DFT results

Ce2NBr (P6_3/mmc)
functional: DFT-r2SCAN
distance to the convex hull: 3 meV per atom
energy of cohesion: 5.16 eV per atom
Fermi-level density of states: 0.35 per eV per atom
Sommerfeld parameter γ from the bare DOS at EF: 3.32 mJ/(mol K²)
ρ: 7.03 g/cm³

Co3PtAl4 (Pmmm)
functional: PBEsol+DMFT
Sommerfeld coefficient γ: 11.632 mJ/(mol K²)

InCo2Y6 (Immm)
functional: DFT-r2SCAN
distance to the convex hull: 13 meV per atom
energy of cohesion: 4.29 eV per atom
Fermi-level density of states: 0.67 per eV per atom
Sommerfeld parameter γ from the bare DOS at EF: 14.13 mJ/(mol K²)
ρ: 5.47 g/cm³

Cu4Pd2Y3 (C2/m)
functional: DFT-r2SCAN
distance to the convex hull: 59 meV per atom
energy of cohesion: 4.48 eV per atom
Fermi-level density of states: 0.62 per eV per atom
Sommerfeld parameter γ from the bare DOS at EF: 13.14 mJ/(mol K²)
ρ: 7.18 g/cm³

ScLiS2 (R-3m), element: Li
functional: harmonic phonons in HSE06 (as a correction to r2SCAN's)
high-to-low edge ratio of the lowest-lying vibrational band gap with the HSE06 hybrid functional (1 for a gapless spectrum): 1
zero-point vibrational energy calculated with HSE06: 42.0 meV per atom
vibrational entropy at 298 K (HSE06): 102.0 J/(mol K)
CV (298 K, harmonic, HSE06): 89.6 J/(mol K)
lithium phonon band centre (HSE06 hybrid functional): 216 cm⁻¹
HSE06-calculated mean force constant of the lithium sublattice: 20.1 N/m

AgNbHf (P4/nmm)
functional: DFT-r2SCAN
distance to the convex hull: 0.0 meV per atom
energy of cohesion: 5.30 eV per atom
Fermi-level density of states: 0.78 per eV per atom
Sommerfeld parameter γ from the bare DOS at EF: 5.52 mJ/(mol K²)
ρ: 11.14 g/cm³
ΔHf (incl. SOC): -0.076 eV per atom

MoCo2Al (Fm-3m)
functional: PBEsol+DMFT
Sommerfeld coefficient γ: 45.32 mJ/(mol K²)

Fe3Ta2Ti (P4/mmm)
functional: DFT-r2SCAN
distance to the convex hull: 40 meV per atom
energy of cohesion: 5.87 eV per atom
Fermi-level density of states: 0.55 per eV per atom
Sommerfeld parameter γ from the bare DOS at EF: 7.74 mJ/(mol K²)
ρ: 11.42 g/cm³
ΔHf (incl. SOC): -0.111 eV per atom

In2AuPd8 (C2/m)
functional: DFT-r2SCAN
distance to the convex hull: 36 meV per atom
energy of cohesion: 4.08 eV per atom
Fermi-level density of states: 0.40 per eV per atom
Sommerfeld parameter γ from the bare DOS at EF: 10.4 mJ/(mol K²)
ρ: 12.07 g/cm³
ΔHf (incl. SOC): -0.355 eV per atom

Al3Ta (P4/mmm)
functional: PET-OMAD-S (machine-learned potential)
lowest zone-center optical phonon frequency (negative if imaginary): 77.12 cm⁻¹
linear CTE α_avg (300 K): 17.33 ppm/°C
CTE perpendicular to c at 300 K: 18.23 ppm/°C
linear expansion coefficient α∥c at 300 K: 15.51 ppm/°C
thermodynamic Grüneisen parameter γth at 300 K: 2.407
heat capacity at constant pressure (300 K): 94.44 J/(mol K)
measured: Al3Ta (I4/mmm): linear thermal expansion coefficient = 11.7 10⁻⁶/K

CoPrSi (P4/nmm)
functional: PBEsol+DMFT
Sommerfeld coefficient γ: 8.802 mJ/(mol K²)

Au6Pd2Sc (C2/m)
functional: DFT-r2SCAN
distance to the convex hull: 5 meV per atom
energy of cohesion: 4.04 eV per atom
Fermi-level density of states: 0.29 per eV per atom
Sommerfeld parameter γ from the bare DOS at EF: 6.21 mJ/(mol K²)
ρ: 15.58 g/cm³
ΔHf (incl. SOC): -0.404 eV per atom

AlFeGe (I4mm)
functional: DFT-r2SCAN
distance to the convex hull: 122 meV per atom
energy of cohesion: 4.09 eV per atom
Fermi-level density of states: 0.23 per eV per atom
Sommerfeld parameter γ from the bare DOS at EF: 1.62 mJ/(mol K²)
ρ: 6.57 g/cm³

AgRh2La2 (P2/m), -2.4% biaxial strain in the (001) plane
functional: PBEsol+DMFT
Sommerfeld coefficient γ: 6.830 mJ/(mol K²)

Ag3YbP2S8 (C2/c)
functional: DFT-r2SCAN
distance to the convex hull: 0.0 meV per atom
energy of cohesion: 3.54 eV per atom
Fermi-level density of states: 0.58 per eV per atom
Sommerfeld parameter γ from the bare DOS at EF: 19.2 mJ/(mol K²)
ρ: 4.36 g/cm³
ΔHf (incl. SOC): -0.616 eV per atom

Ni14La3Ca (R3m)
functional: DFT-r2SCAN
distance to the convex hull: 1 meV per atom
energy of cohesion: 4.62 eV per atom
Fermi-level density of states: 0.71 per eV per atom
Sommerfeld parameter γ from the bare DOS at EF: 30.2 mJ/(mol K²)
ρ: 8.14 g/cm³

Ni2IrSn (P4/mmm)
functional: DFT-r2SCAN
distance to the convex hull: 49 meV per atom
energy of cohesion: 5.02 eV per atom
Fermi-level density of states: 0.57 per eV per atom
Sommerfeld parameter γ from the bare DOS at EF: 5.40 mJ/(mol K²)
ρ: 12.97 g/cm³
ΔHf (incl. SOC): -0.088 eV per atom

Mn2Ba2CsH11 (I4/mmm)
functional: DFT-r2SCAN
distance to the convex hull: 35 meV per atom
energy of cohesion: 2.62 eV per atom
Fermi-level density of states: 0.09 per eV per atom
Sommerfeld parameter γ from the bare DOS at EF: 3.5 mJ/(mol K²)
ρ: 3.46 g/cm³

In5NbTi6 (Cmmm)
functional: DFT-r2SCAN
distance to the convex hull: 40 meV per atom
energy of cohesion: 4.08 eV per atom
Fermi-level density of states: 0.77 per eV per atom
Sommerfeld parameter γ from the bare DOS at EF: 21.8 mJ/(mol K²)
ρ: 6.98 g/cm³

SnRuY (Pnma)
functional: DFT-r2SCAN
distance to the convex hull: 62 meV per atom
energy of cohesion: 5.12 eV per atom
Fermi-level density of states: 0.61 per eV per atom
Sommerfeld parameter γ from the bare DOS at EF: 4.35 mJ/(mol K²)
ρ: 8.10 g/cm³
ΔHf (incl. SOC): -0.561 eV per atom

Ir3Ru3V2 (R-3m), 1 + 1 superlattice
functional: PBEsol+DMFT
Sommerfeld coefficient γ: 17.528 mJ/(mol K²)

B2CS (I-42d)
functional: DFT-r2SCAN
heat capacity at constant volume (50 K): 0.4 J/(mol K)
heat capacity at constant volume (100 K): 6.0 J/(mol K)
heat capacity at constant volume (200 K): 28.8 J/(mol K)
heat capacity at constant volume (298 K): 49.6 J/(mol K)
heat capacity at constant volume (600 K): 81.2 J/(mol K)
heat capacity at constant volume (1000 K): 92.4 J/(mol K)

Ni2La (P6/mmm)
functional: DFT-r2SCAN
distance to the convex hull: 13 meV per atom
energy of cohesion: 4.68 eV per atom
Fermi-level density of states: 0.43 per eV per atom
Sommerfeld parameter γ from the bare DOS at EF: 3.06 mJ/(mol K²)
ρ: 7.41 g/cm³
measured: Ni2La (phase not stated): Sommerfeld coefficient = 12.519 mJ/(mol K²) (low-temperature heat capacity)

Gd2BaO4 (Pnma)
functional: DFT-r2SCAN
volume V at T = 300 K: 16.34 A^3/atom
crystal density (300 K): 7.49 g/cm³
bulk modulus K0 in the static approximation: 115 GPa
volumetric elastic modulus at 0 K: 113 GPa
volumetric elastic modulus at 300 K: 111 GPa
Cp(300 K): 154.0 J/(mol K)